Within AMSET without the carriers' screening of phonons (r2SCAN's bands fitted to HSE06's, with spin-orbit coupling), InSbSe3 (No. 12) (temperature: 600, bands: hse06, carriers: electrons, doping: 19) is found to have a thermoelectric power from AMSET for 10¹⁹ electrons/cm³ at 600 K of -226 μV/K, a maximum n-type power factor at 600 K (AMSET) of 3.6 μW/(cm K²), a maximum n-type power factor along the best axis at 600 K (AMSET) of 5.0 μW/(cm K²), a thermoelectric power factor (PF) anisotropy ratio, best/worst axis, with electron doping optimised for the best axis (AMSET, T = 600 K) of 2.5 and a maximum n-type thermoelectric figure of merit at 600 K for an assumed κ_L of 0.19.